Formula; Space group; Case; Functional; Vibrational entropy at 300 K from SCPH with an r2SCAN-corrected machine-learning potential [J/(mol K)]; Temperature above which the structure is dynamically stable by SCPH with a machine-learning potential corrected to r2SCAN [K]
SrAlSiH; P3m1; temperature: 300; self-consistent phonons (a learned potential corrected by r²SCAN, on DFT's structure as the potential relaxed it when warm); 89.6; 0.0